Computed values

crystal, space group, case, functional, result
ZrSe1.848O0.152, P-3m1, random mixed crystal, HSE06 hybrid DFT, calculated E_gap 1.16 eV
ordered K0.75Li0.25Si, Pnma, -, r2SCAN meta-GGA, formation energy from the elements -0.17 eV atom⁻¹
tau-boride Ni20Ti3B6, -, -, r2SCAN meta-GGA, atomic volume 9.8 Å³ per atom
orthorhombic CoMnSi, Pnma, +2% biaxial strain in the (001) plane, DFT (PBEsol), net spin moment 1.12 μB/atom
HfReSe3Te, P3m1, -, DFT-LDA, density of electronic states g(E) within roughly 0.2 eV on either side of the Fermi level 0.742 states/eV per atom; spin polarization around the Fermi energy 22.60 %; largest local magnetic moment (spin contribution) 0.626 Bohr magnetons
Nb5Ti, Cmmm, -, r2SCAN meta-GGA, distance between nearest niobium atoms 2.78 angstrom; Ti–Nb nearest-neighbor distance 2.86 angstrom
NbBSe, R-3m, +1.5% uniaxial strain along [1-100], r2SCAN+D3(BJ), lowest Γ-point phonon frequency excluding acoustic modes (imaginary reported as negative) 102.2 cm⁻¹
natrolite (Na2Al2Si3O10·2H2O), -, "(100)-oriented surface, terminated by a half-occupied layer of O, with SiOH, a half-occupied layer of O and O beneath", r2SCAN meta-GGA, height of occupied surface states above the valence-band maximum (VBM) 0.92 eV; unoccupied surface-state depth (Ec − Ess) 0.15 eV; direction-averaged surface stress (tensile positive) 0.3 N/m
Ti3CuSr4O12, Im-3m, -, HSE06 hybrid DFT, calculated E_gap 0.00 eV
Au2Mg2Ca, I4/mmm, -, vdW-DF-C09, density of electronic states g(E) within roughly 0.2 eV on either side of the Fermi level 0.443 states/eV per atom
Au9Cu2Ba, I41/amd, -, r2SCAN meta-GGA, barium 5p occupation number per atom 6.0; occupied Ba 5p band center relative to the Fermi level -13.57 eV; copper 3d occupation number per atom 9.8; occupied Cu 3d band center relative to the Fermi level -2.42 eV; gold 5d occupation number per atom 9.8; occupied Au 5d band center relative to the Fermi level -4.47 eV
Pt3LaAs, P4/nmm, -, HSE06 hybrid DFT, calculated E_gap 0.00 eV